Computed values

[SevenNet-0 (machine-learned potential)] rhombohedral La2MgSiO6 (R-3, no. 148): unit cell volume (hexagonal axes) = 342.6 Å³, number of formula units Z = 3
[rev-vdW-DF2] rhombohedral Tl2BaS2 (R-3m, no. 166): unit cell volume (hexagonal axes) = 469.5 Å³, number of formula units Z = 3
[DFT-r2SCAN] Sc4Pd2AgIn (C2/m): unit cell volume (16 atoms) = 312.5 Å³
[DFT-r2SCAN] tetragonal Ni2CoSi3 (P4/mmm, no. 123): unit cell volume = 64.20 Å³, number of formula units Z = 1
[SevenNet-l3i5 (machine-learned potential)] tetragonal Sn7Pd5 (I4mm, no. 107): unit cell volume = 520.4 Å³, number of formula units Z = 2
[DFT-HSE06] orthorhombic GaKH2 (Cmcm, no. 63): unit cell volume = 296.3 Å³, number of atoms in the cell = 16, volume per atom = 18.52 Å³
[PET-OMat-S (machine-learned potential)] tetragonal PtIrMn6N2 (P4/mmm, no. 123): unit cell volume = 117.7 Å³, number of atoms in the cell = 10
[DFT-PBEsol] cubic Pd2P (Fm-3m, no. 225): unit cell volume = 180.1 Å³, number of atoms in the cell = 12, volume per atom = 15.01 Å³
[DFT-PBEsol] V5Ir (Cmmm): unit cell volume (Z = 2) = 155.5 Å³, volume per atom = 12.96 Å³
[DFT-PBEsol] Ge2Sn5Si (R3m): unit cell volume (hexagonal axes, 24 atoms) = 713.7 Å³
[r2SCAN+rVV10] Ca2GeI6 (R-3): unit cell volume (hexagonal axes) = 1044 Å³, number of formula units Z = 3, volume per atom = 38.68 Å³
[DFT-r2SCAN] monoclinic ZnIr (C2/m, no. 12): unit cell volume (Z = 4) = 111.0 Å³